DFT results

Within r2SCAN meta-GGA, the (0001) hexagonal Bi<sub>2</sub>AlIr<sub>3</sub> surface (#189) is found to have a WF of 4.06 eV.

Sc$_6$CoNi$_3$Zn$_2$ (I4mm) was studied in PET-OMat-S (machine-learned potential), where its heat of formation equals -0.44 eV/atom.

La$_3$AlGe (Fmmm) was studied in r2SCAN meta-GGA, where its bare intraband plasma frequency ħω_p equals 2.33 eV, its lowest principal unscreened plasma frequency equals 1.50 eV, its energy of the lowest plasmon mode equals 12.29 eV, its opaque-surface solar absorptance α$_{sol}$ equals 41 %, its daylight transmission at 10 nm thickness equals 19 % and its width of the hyperbolic frequency range equals 0.00 eV.

Within SCAN, SrAl2B2O7 (R32) (remark: doubtful: it includes the strain energy of another functional's geometry) is found to have a heat of formation of -3.15 eV/atom.

Within GGA-PBEsol, Ba3SrSbBr5 (Imm2) is found to have a heat of formation of -2.05 eV/atom.

IrRhPt$_{10}$ (C2/m) (+1.5% biaxial strain in the (001) plane) was studied in HSE06 hybrid DFT, where its DOS within ~0.4 eV of E$_F$ equals 1.123 states/eV per atom, its elastic strain energy equals 3.951 meV/atom and its mean in-plane stress σ$_∥$ (positive = tensile) equals 2.660 GPa.

Within r²SCAN + SOC, electrons in ZnTa2O6 (Pbcn) is found to have a max. power factor/τ (T = 300 K) of 7.3 ×10¹⁰ W/(m K² s), a max. power factor/τ (T = 600 K) of 16 ×10¹⁰ W/(m K² s) and a max. power factor/τ (T = 900 K) of 23 ×10¹⁰ W/(m K² s).

Pb substituting for Sn in Ag2ZnSnS2Te2 (Fmm2) (1 in 4) was studied in WC, where its calculated gap between the highest occupied and lowest unoccupied levels equals 0.000 eV.

Within r²SCAN shifted to the HSE06 gap, Li$_8$Sb$_2$Te (Immm) is found to have a calculated E$_{onset}$ − E$_g$ of 0.79 eV, a direct absorption onset at α = 10 μm⁻¹ of 3.09 eV, a direct-transition absorption coefficient α(589 nm) of 0.18 per μm and an ideal solar cell efficiency for a 0.5 μm thick absorber with direct absorption only of 11.2 %.

Within HSE06 + SOC, PtS (P42/mmc) is found to have an intrinsic σ/τ along the a axis at 900 K of 0.0011 ×10¹⁸ per Ω m s and an undoped conductivity σ along lattice vector c divided by scattering time τ at 900 K of 0.0013 ×10¹⁸ per Ω m s.

Ba$_2$CuAuN (P4/mmm) was studied in r²SCAN+rVV10, where its daylight transmission at 10 nm thickness equals 69 %, its width of the hyperbolic frequency range equals 0.00 eV and its interband ε$_2$ averaged over 800–2500 nm equals 11.

La$_2$RuZn$_2$ (C2/m) was studied in r2SCAN meta-GGA, where its magnetization M equals 0.00 μB per atom.

BaSbO(BO$_3$) (Pnma) was studied in r2SCAN meta-GGA, where its number of electrons in occupied 2p states per B atom equals 1.0, its boron 2p band centre (filled states only, valence band top at zero) equals -4.74 eV, its number of electrons in occupied 2p states per O atom equals 5.0 and its oxygen 2p band centre (filled states only, valence band top at zero) equals -2.78 eV.

Within r²SCAN+rVV10, Cr$_2$TiTe$_4$ (C2/m) is found to have a magnetization M of 1.14 μB per atom.

ZrNbAlC (P6$_3$mc) was studied in r2SCAN meta-GGA, where its cell volume per atom equals 15.8 A^3/atom.

Within r²SCAN+U, Cd$_2$MnPuO$_6$ (R-3) is found to have a cell volume per atom of 12.6 A^3/atom.

Ti$_2$MoGa (P4/mmm) was studied in MS1, where its DOS within ~0.2 eV of E$_F$ equals 0.635 states/eV per atom and its average Fermi velocity equals 3.742 10⁵ m/s.

Within r²SCAN + SOC, Rb$_3$V$_2$Br$_9$ (P6$_3$/mmc) is found to have an orbital contribution to the V magnetic moment with spins oriented along the c axis of 0.013 Bohr magnetons and an orbital moment μ$_L$ of V for spins parallel to the a axis of -0.036 Bohr magnetons.

PbGe$_2$Te$_3$ (Cm) (+2% biaxial strain in the (001) plane) was studied in GGA-PBEsol, where its lowest ω$_{opt}$(Γ) (< 0 if imaginary) equals 37.31 cm⁻¹.

Ca2Ag3Al4Sn (P-4m2) was studied in r2SCAN meta-GGA, where its Drude plasma frequency equals 5.06 eV, its Fermi velocity v$_F$ (rms) equals 7.50 ×10⁵ m/s, its ρλ equals 15.0 ×10⁻¹⁶ Ω m², its smallest intraband plasma frequency equals 4.13 eV, its maximum plasma frequency equals 5.46 eV and its resistivity–mean free path product along the best axis equals 12.9 ×10⁻¹⁶ Ω m².

Within r²SCAN+rVV10, SrCaSe$_2$ (P4/nmm) is found to have a mean Sr Bader volume of 18.8 Å³, a mean Ca Bader volume of 14.4 Å³ and a mean Se Bader volume of 39.8 Å³.

Ga3AlP2Sb2 (Cmm2) (+4.5% uniaxial strain along [001]) was studied in HSE06 hybrid DFT, where its calculated bandgap energy equals 0.78 eV.

Within HSE06 hybrid DFT, CsAuTe (Pmma) is found to have an assured electron density-of-states effective mass (HSE06) of 0.43 m_e.

HgCdTe$_2$(100) (P-4m2) [zincblende (110)] deposited on zinc tin phosphide (110) (I-42d) was studied in r²SCAN+rVV10 with HSE06 band edges, where its valence band offset (HgCdTe$_2$ relative to ZnSnP$_2$) equals 0.04 eV and its conduction band offset (HgCdTe$_2$ relative to ZnSnP$_2$) equals -1.25 eV.

KFeS2 (C2/c) was studied in r2SCAN meta-GGA, where its one-dimensional r.m.s. amplitude of vibration of potassium atoms at 298 K equals 0.170 Å, its one-dimensional r.m.s. amplitude of vibration of iron atoms at 298 K equals 0.121 Å and its one-dimensional r.m.s. amplitude of vibration of sulfur atoms at 298 K equals 0.141 Å.

Within r2SCAN meta-GGA, BaMg3Ir (Pm-3m) is found to have a bulk modulus B of 49 GPa.

Within r2SCAN meta-GGA, Hf$_6$N$_5$ (C2/m) is found to have an interband imaginary permittivity ε″ at 0.5 eV of 57, an interband imaginary permittivity ε″ at 0.75 eV of 45, an interband imaginary permittivity ε″ at 1 eV of 36, an interband imaginary permittivity ε″ at 1.25 eV of 37, an interband imaginary permittivity ε″ at 1.5 eV of 35 and an interband imaginary permittivity ε″ at 2 eV of 26.

Within r2SCAN meta-GGA, Gd$_2$HfO$_5$ (C2/c) is found to have a calculated direct gap E$_g$^dir of 4.82 eV and a calculated band gap including spin-orbit coupling of 4.65 eV.

Within r2SCAN meta-GGA, Zr$_2$SbP(10-10) surface (P6$_3$/mmc) (terminated by Sb (out of Zr$_2$Sb), with 2 Zr (out of Zr$_2$Sb) and 2 P beneath) is found to have a direction-averaged surface stress (tensile positive) of 0.4 N/m.

Zn$_2$InAsO$_6$ (C2/c) was studied in r2SCAN meta-GGA, where its nearest-neighbour bond length d(As–O) equals 1.79 Å, its nearest-neighbour bond length d(Zn–O) equals 1.94 Å and its nearest-neighbour bond length d(In–O) equals 2.11 Å.

Positive charge carriers (holes) in SrPtGe (P2$_1$3) was studied in r²SCAN + SOC (remark: The undoped crystal's own electrons and holes change the coefficient by 10 μV/K or more up to 10²¹ per cm³ at 300 K, up to 10²¹ at 600 K and up to 10²¹ at 900 K, and the second set's often at heavier doping and lower temperature too. Those values hang on the overlap, and on giving electrons and holes the same relaxation time. HSE06 gives these bands no gap), where its S at carrier concentration 1e+18 cm⁻³ and T = 600 K equals 14 uV/K, its S at carrier concentration 1e+19 cm⁻³ and T = 600 K equals 14 uV/K, its S at carrier concentration 1e+20 cm⁻³ and T = 600 K equals 14 uV/K and its S at carrier concentration 1e+21 cm⁻³ and T = 600 K equals 14 uV/K.

SrAg$_2$GeSe$_4$ (I222) was studied in r²SCAN+rVV10, where its number of electrons in occupied 4d states per Ag atom equals 9.8, its silver 4d band centre (filled states only, valence band top at zero) equals -4.65 eV, its number of electrons in occupied 4s states per Ge atom equals 1.3, its germanium 4s band centre (filled states only, valence band top at zero) equals -11.03 eV, its number of electrons in occupied 4p states per Ge atom equals 2.3 and its number of electrons in occupied 4p states per Se atom equals 4.8.